[Boltzmann equation in r2SCAN, with Ba's mass set to 87.6] Ba2AlNbO6 (space group Fm-3m, cubic), temperature: 300, grain: 20, mass of: Ba, mass: 87.6: mean lattice thermal conductivity in grains of 20 nm at 300 K by the Boltzmann equation in r2SCAN, with one element's mass changed = 4.13 W/(m K)